DFT results

Task: estimate the r²SCAN result for CuAl [P2<sub>1</sub>3].
Answer: conventional cell volume (Z = 4) 106.3 Å³

Q: What does r²SCAN give for SrPtAuGa2 [P4/nmm]?
A: The cell volume is 205.3 Å³ and the number of formula units Z is 2.